DFT results

When Gd2In3Sn3 (Pmmm) is calculated with r²SCAN+rVV10, the total magnetic moment is 0.00 μB/formula unit. We ran DFT (PBE) on Co3BeGa2 (P-3m1) and found that its total magnetization per formula unit is 0.00 Bohr magnetons. When coffinite (USiO4) is calculated with r²SCAN+U, the total magnetization per formula unit is 0.00 Bohr magnetons. When Ta2Cr3Fe (R-3m) is calculated with optPBE-vdW, the magnetic moment is 1.11 μB/formula unit. When Li5NbSi2O9 (P1) is calculated with r2SCAN meta-GGA, the total spin moment is 0.00 μB per formula unit. We ran r2SCAN meta-GGA on Cs2CrV4O13 (Cm) (remark: another spin order may be lower) and found that its magnetic moment per formula unit is 2.0 μB. When CoF3 (Imma) is calculated with r²SCAN+rVV10, the total magnetic moment is 0.00 μB per formula unit. When Sr2TmNbO6 (Imm2) is calculated with r2SCAN meta-GGA (remark: 4f moments left out), the total magnetic moment is 0.00 μB/formula unit.